Simulation summary

Task: estimate the DFT-HSE06 result for Cl9 K1 Tl3 V2 (C2/m, no. 12).
Answer: largest magnitude of the magnetisation integrated over one V-centred atomic sphere 2.08 μB